Computed values

r2SCAN gives CsAg2Hg2F7 [I4/mmm] a unit cell volume of 428.4 Å³ and a number of atoms in the cell of 24.

vdW-DF2 gives PdCuAuIn [Pmmm] a unit cell volume of 74.25 Å³ and a number of atoms in the cell of 4.

r2SCAN predicts that ZnGa3 [Pm-3m] has a unit cell volume of 67.52 Å³ and a number of formula units Z of 1.

r2SCAN predicts that NaBF4 [I-42m] has a unit cell volume of 138.1 Å³ and a number of formula units Z of 2.